Calculated properties

Task: estimate the optB88-vdW result for trigonal AlAsSiSe (space group P3m1).
Answer: cell volume 98.03 Å³, number of atoms in the cell 4 and volume per atom 24.51 Å³